We ran CHGNet 0.3.0 (machine-learned potential) on orthorhombic VGa (Cmcm) and found that its unit cell volume is 114.2 Å³ and its number of formula units Z is 4.
We ran DFT (PBEsol) on tetragonal Cu2MnGaSe4 (I-42m) and found that its cell volume V is 341.5 Å³ and its number of atoms in the cell is 16.